r²SCAN run on HoSF in P4/nmm, temp. 300 K finished: frequency below which heat is carried in 100 nm grains (50%) = 84 cm-1, frequency below which heat is carried in 100 nm grains (90%) = 254 cm-1
r²SCAN run on CaLa2TiO6 in P21/c, at 300 K finished: frequency below which heat is carried in 100 nm grains (50%) = 62 cm-1, frequency below which heat is carried in 100 nm grains (90%) = 257 cm-1
r²SCAN run on Sr₆MnN₅ in P6₃/mcm, temp. 300 K finished: frequency below which heat is carried in 100 nm grains (50%) = 64 cm-1, frequency below which heat is carried in 100 nm grains (90%) = 181 cm-1
r2SCAN+rVV10 run on Ba2ZnAs2 in Cmc21, at 300 K finished: frequency below which heat is carried in 100 nm grains (50%) = 46 cm-1, frequency below which heat is carried in 100 nm grains (90%) = 117 cm-1